Simulation summary

Crystal, Symmetry, Method, Result
HfMo2O6, "P2_1/c, #14", DFT-r2SCAN, magnetic moment 0.0 μB/atom
AgBGeO4, "I-4, #82", DFT-HSE06, a-axis length 4.875 Å; cell parameter along the c axis 7.066 Å; density 5.049 g/cm³; average nearest-neighbor distance 1.641 Å